First-principles data

With r2SCAN, we obtain for Bi2 Br1 Eu1 O4 (No. 123) (temperature: 300 K) a lattice thermal conductivity (a) of 10 W/(m K), a lattice thermal conductivity (b) of 10 W/(m K) and a lattice thermal conductivity (c) of 1.7 W/(m K).
Calculations on Hg2Sn2AsSb3 (Cm) with HSE06 yield a density of states within about 0.4 eV of the Fermi level of 0.092 states/eV per atom.
With r2SCAN+U, we obtain for Na3Li3CoCl8 (R-3m) an energy of formation of -1.86 eV per atom.
With r2SCAN+rVV10, we obtain for Co1 Cr1 Rb1 Te3 (No. 11) a site moments (Co) of -2.15 μB and a site moments (Cr) of 3.09 μB.